DFT results

Within r2SCAN+rVV10, Rb<sub>2</sub>MoSe<sub>4</sub> (space group Pnma) (remark: without LO-TO splitting) is found to have a top zone-centre optical mode of 367 cm⁻¹. Ba<sub>7</sub>In<sub>3</sub>O<sub>2</sub> (space group Cmmm) was studied in DFT-r2SCAN (remark: without LO-TO splitting), where its top zone-centre optical mode equals 256 cm⁻¹.